1. NaGeI$_{3}$ (space group Pm-3m, No. 221): r²SCAN cell volume (5 atoms) 199.7 Å³
2. Co$_{6}$ZrGe$_{3}$Si$_{3}$ (space group P-6m2, No. 187): PET-OMat-S (machine-learned potential) cell volume (Z = 1) 165.0 Å³